Computed values

r²SCAN predicts that Mo4Rh2Ir3 (C2/m) has a field gradient Vzz (Rh) of 2.23 ×10²¹ V/m² and a field gradient's asymmetry (Rh) of 0.36.
r²SCAN gives ScZrCu₂Sn₂ (P3m1) a colour CIELAB (L*) of 76, a colour CIELAB (a*) of 1, a colour CIELAB (b*) of 3 and a colour CIELAB (C*) of 4.
r²SCAN predicts that CaPd₆Si₄ (P6̄m2) has a bulk modulus of 161 GPa.
MVS gives Al2BN2P (Imm2) (on the lattice of Ga2BN2P) a calculated smallest direct gap of 1.941 eV.
r²SCAN predicts that CaZn (Cmcm) has a bulk modulus of 35 GPa.
MS1 predicts that Be₂Ag₄SiGeSe₈ (Amm2) has a formation energy of -0.31 eV per atom.
r2SCANh predicts that tetragonal FeV₂O₄ has a largest atomic moment of 3.30 μB, a magnetisation of 0.00 T and a lead of parallel spins over the best other order of -51 meV per magnetic atom. In experiments on FeV2O4 (spinel, Fd-3m), the saturation moment per atom is 0.151 μB (4 K).
r2SCAN+rVV10 with HSE06 band edges predicts that AlN (101̄0) with a PbSe (100) overlayer has a valence offset (film less substrate) of 2.16 eV and a conduction offset (film less substrate) of -3.17 eV.
r²SCAN predicts that YAgAu₃ (P2₁/m) has a field gradient Vzz (Y) of -0.54 ×10²¹ V/m², a field gradient's asymmetry (Y) of 0.80 and a field gradient Vzz (Ag) of -1.86 ×10²¹ V/m².
PET-OMat-S (machine-learned potential) gives YCu₃AgZn₂ (Fmm2) a bulk modulus of 96 GPa.
HSE06 predicts that Rb2Pb2S3 (I213) has a calculated least direct gap of 2.21 eV and a calculated band gap with spin-orbit coupling of 1.35 eV.
r2SCAN+rVV10 predicts that a-Zn₂₇.₃Al₉.₅W₄.₃Mg₂.₂O₅₆.₇ (remark: a learned potential made the glass; this method failed its lab check; its conductivities tend to be low) has a Allen-Feldman thermal conductivity (100 K) of 0.408 W/(m K), a Allen-Feldman thermal conductivity (150 K) of 0.538 W/(m K), a Allen-Feldman thermal conductivity (200 K) of 0.627 W/(m K), a Allen-Feldman thermal conductivity (250 K) of 0.690 W/(m K), a Allen-Feldman thermal conductivity (400 K) of 0.790 W/(m K) and a Allen-Feldman thermal conductivity (500 K) of 0.822 W/(m K).
r²SCAN predicts that Sc4GeBiSe2 (P2/m) has a shear modulus of 47.8 GPa, a Young's modulus of 119 GPa, a Poisson ratio of 0.24, a density of 5.76 g/cm³, a hydrostatic bulk modulus of 76.1 GPa and a universal anisotropy index of 0.37.
r²SCAN predicts that Sr2P2TeO9 (P-1) has an elastic constant (C24) of 5.2 GPa, an elastic constant (C25) of 6.0 GPa, an elastic constant (C26) of 11.8 GPa, an elastic constant (C34) of -18.5 GPa, an elastic constant (C35) of 9.9 GPa and an elastic constant (C36) of -6.2 GPa.
r²SCAN gives thallium(I) arsenate (P6₃) (remark: signs depend on the cell's orientation) an electrons' part of the Pockels coefficient (r33) of 2.08 pm/V, an electrons' part of the Pockels coefficient (r51) of -0.45 pm/V, an electrons' part of the Pockels coefficient (r41) of 0.00 pm/V and an electrons' part of the Pockels coefficient (r13) of -0.47 pm/V.
r²SCAN predicts that V₄Co₂N (Fd3̄m) has a formation energy of -0.55 eV per atom.
r2SCAN+rVV10 gives BeO (101̄0)/Pt (100) (remark: an idealized interface; this method failed its lab check) an inverse interface capacitance with relaxed ions of -1.0 m²/F and an added equivalent oxide thickness with relaxed ions of -0.3 Å.
r2SCAN+rVV10 gives LiH₂F₃ (Pnma) a bulk modulus of 37 GPa.
r²SCAN predicts that barium zinc tantalate (P3̄m1) (T = 600 K) has a lattice thermal conductivity within one 100 nm grain (a) of 2.5 W/(m K), a lattice thermal conductivity within one 100 nm grain (b) of 2.5 W/(m K) and a lattice thermal conductivity within one 100 nm grain (c) of 2.0 W/(m K).
r²SCAN gives Ag₅Sn (C2) a states at the Fermi level of 0.29 per eV per atom.
r2SCAN+rVV10 gives Mn2GeSe4 (I-4) a mean electron effective mass of 0.89 electron masses.
PBEsol gives ZnC4H2O4 (C2/c) a lattice constant a of 7.199 Å, a lattice constant b of 6.556 Å and a lattice constant c of 13.35 Å.
r²SCAN predicts that Sr₅In₄Al (P4/mmm) has an interband ε2 (3 eV) of 5.0 and an interband ε2 (5 eV) of 4.7.
r²SCAN gives double perovskite Ca₂TiSiO₆ a nearest neighbours (Si–O) of 1.78 Å, a nearest neighbours (Ti–O) of 1.93 Å and a nearest neighbours (Ca–O) of 2.62 Å.